First-principles data

r²SCAN+rVV10 run on scandium gallium sulfide (ScGaS₃) [Pnma] finished: density = 3.11 g/cm³, energy above competing phases = 11 meV/atom, cohesive energy = 4.80 eV/atom
DFT (r2SCAN) run on ZrFePd2 [I4/mmm] finished: density = 9.477 g/cm³, mean distance to the nearest neighbour = 2.814 Å, lattice constant a = 3.982 Å, lattice constant c = 7.955 Å, mean distance from the Zr site to its 12 nearest neighbours = 2.815 Å
DFT (r2SCAN) run on Ga₆Al₇ intermetallic [C2/m] finished: density = 4.42 g/cm³
DFT (r2SCAN) run on Au7Pb [Fm-3m] finished: density = 17.55 g/cm³, mean distance to the nearest neighbour = 2.982 Å, lattice constant a = 8.436 Å, mean distance from the Au site to its 12 nearest neighbours = 2.982 Å
DFT (r2SCAN) run on rubidium tantalum oxide (Rb₈Ta₆O₁₉) [I4/m] finished: density = 5.38 g/cm³, energy above competing phases = -11 meV/atom, cohesive energy = 6.02 eV/atom
DFT (r2SCAN) run on tin niobium selenide (SnNb₅Se₈) [C2/m] finished: density = 6.87 g/cm³, energy above competing phases = 115 meV/atom, cohesive energy = 4.83 eV/atom, states at Fermi level = 0.37 per eV per atom
DFT (r2SCAN) run on strontium copper tin germanide (Sr₂Cu₃SnGe₄) [P4̄m2] finished: density = 6.46 g/cm³
DFT (r2SCAN) run on magnesium scandium selenide spinel finished: density = 4.10 g/cm³, energy above competing phases = -6 meV/atom, cohesive energy = 4.67 eV/atom
DFT (r2SCAN) run on ordered Mg₂In₂.₅Ga₀.₅ [P1̄] finished: density = 5.46 g/cm³, energy above competing phases = 40 meV/atom, cohesive energy = 2.26 eV/atom, states at Fermi level = 0.37 per eV per atom
DFT (r2SCAN) run on potassium titanium antimonide (KTiSb) [P4/nmm] finished: density = 3.87 g/cm³, cohesive energy = 3.23 eV/atom, states at Fermi level = 0.079 per eV per atom
DFT (r2SCAN) run on zircon-type yttrium arsenate [I4₁/amd] finished: density = 4.81 g/cm³, energy above competing phases = -191 meV/atom, cohesive energy = 5.68 eV/atom; vs measured: density = 4.85 g/cm³ (chernovite (zircon type))
DFT (r2SCAN) run on SrPt2ZnMg [I-4m2] finished: density = 9.205 g/cm³, mean distance to the nearest neighbour = 2.751 Å, lattice constant a = 4.197 Å, lattice constant c = 11.62 Å, mean distance from the Mg site to its 8 nearest neighbours = 2.797 Å
DFT (PBEsol) run on TaCu₆Ga₆ intermetallic [Immm] finished: density = 9.33 g/cm³, states at Fermi level = 0.23 per eV per atom
DFT (r2SCAN) run on Pd₉Pb intermetallic [P4/mmm] finished: density = 12.32 g/cm³, energy above competing phases = 16 meV/atom, cohesive energy = 4.08 eV/atom, states at Fermi level = 1.08 per eV per atom
r²SCAN+rVV10 run on a-Si₀.₅₅Y₀.₃₆Ca₀.₀₉O₀.₆₄N₀.₇₂ (remark: a learned potential made the glass) finished: density = 3.84 g/cm³
r²SCAN+U run on ordered W₀.₅Mo₀.₅O₂ [Cmmm] finished: density = 8.08 g/cm³, energy above competing phases = -52 meV/atom
DFT (r2SCAN) run on GeSi₂N₄ [P2₁/m] finished: density = 3.98 g/cm³, energy above competing phases = 9 meV/atom, cohesive energy = 5.51 eV/atom
r²SCAN+rVV10 run on ReSb₅O₁₂(SO₄)₄ [R3] finished: density = 4.96 g/cm³, energy above competing phases = 12 meV/atom, cohesive energy = 4.41 eV/atom
DFT (r2SCAN) run on MgZn7Se8 [F-43m] finished: density = 5.00 g/cm³, energy above competing phases = 8 meV/atom, cohesive energy = 2.93 eV/atom
r²SCAN+rVV10 run on a-Ge₃₁Sb₃₁Se₃₈ (at.%) (remark: a learned potential made the glass) finished: density = 5.194 g/cm³, Young's modulus = 28.551 GPa, mean coordination = 2.973, mean bond length = 2.594 Å, formation energy = -0.050 eV/atom
DFT (r2SCAN) run on ScAlSiO₅ [Pbca] finished: density = 2.96 g/cm³, energy above competing phases = 76 meV/atom, cohesive energy = 6.63 eV/atom
r²SCAN+rVV10 run on zirconium tantalum vanadium selenide (ZrTaV₂Se₆) [P6₃] finished: density = 6.76 g/cm³, energy above competing phases = 34 meV/atom, cohesive energy = 5.21 eV/atom, states at Fermi level = 0.15 per eV per atom
hybrid DFT (HSE06) run on praseodymium scandate [Pnma] finished: density = 5.94 g/cm³, energy above competing phases = -41 meV/atom; vs measured: density = 5.965 g/cm³ (perovskite, from unit-cell volume)
DFT (r2SCAN) run on Ca₃Cu₄Sn₄ intermetallic [Immm] finished: density = 5.99 g/cm³
r²SCAN+D3(BJ) run on vanadium tin telluride (V₂Sn₃Te₁₀) [C2/m] finished: density = 6.519 g/cm³, mean distance to the nearest neighbour = 2.804 Å, lattice constant a = 14.84 Å, lattice constant b = 3.889 Å, lattice constant c = 15.52 Å, β of the conventional cell = 99.60 °
DFT (r2SCAN) run on sodium molybdenum oxide (NaMo₃O₈) [Amm2] finished: density = 4.89 g/cm³, energy above competing phases = 55 meV/atom, cohesive energy = 5.49 eV/atom, states at Fermi level = 0.24 per eV per atom
r²SCAN+U run on Sr4NiRu3O12 [Im-3m] finished: density = 6.19 g/cm³
DFT (r2SCAN) run on Ba₃Sr₃ZnIn₂ intermetallic [P6̄2m] finished: density = 4.24 g/cm³
DFT (r2SCAN) run on lanthanum zinc oxide (La₃ZnO₆) [Cmc2₁] finished: density = 6.02 g/cm³, energy above competing phases = 89 meV/atom, cohesive energy = 6.05 eV/atom, states at Fermi level = 0.25 per eV per atom
r²SCAN+rVV10 run on amorphous Ti55Hf27Al18 oxide (remark: a learned potential made the glass) finished: density = 5.50 g/cm³
r²SCAN+rVV10 run on a-ZrO₂–Y₂O₃–HfO₂ (64.3 mol% ZrO₂, 19 mol% Y₂O₃, 16.7 mol% HfO₂) (remark: a learned potential made the glass) finished: density = 6.022 g/cm³, Young's modulus = 135.452 GPa, mean coordination of the cations = 6.533, mean bond length = 2.190 Å, formation energy = -3.742 eV/atom
DFT (r2SCAN) run on barium tungsten tin oxide (Ba₄WSnO₈) [P4/mmm] finished: density = 7.274 g/cm³, mean distance to the nearest neighbour = 2.231 Å, lattice constant a = 4.071 Å, lattice constant c = 13.50 Å